DFT (r2SCAN) gives the (10-11) surface of Mo7Se8 in P31 (remark: on the second side of (10−11), next to Mo) a kinetic barrier to dissociation of surface-bound NH₃ with the r2SCAN meta-GGA of 0.98 eV, a transition-state energy ETS for dissociative adsorption of NH₃ (r²SCAN) of -0.43 eV and an E_ads(dissociated NH₃, adjacent fragments, r2SCAN) of -0.95 eV.
DFT (r2SCAN) predicts that a (10-12)-oriented surface of trigonal Zr₂TiC₃ in No. 164 (remark: on (10−12), N next to Zr, H to C and Zr) has a kinetic barrier to dissociation of surface-bound NH₃ with the r2SCAN meta-GGA of 0.88 eV, a ΔE‡_diss from NH₃(g) (r²SCAN) of 0.03 eV and a transition-state energy ETS for dissociative adsorption of NH₃ (r²SCAN) of 0.029 eV.